DFT results

formula; space group; theory; total magnetic moment per atom [μ_B/atom]
Li6Zn5O8; F222; r2SCAN; 0.00
CrO(PO4); P4/n; r²SCAN+U+rVV10; 0.14
Tl3AsS4; I-43m; PBE; 0.00
CaNi2Si3; I4/mmm; r2SCAN; 0.00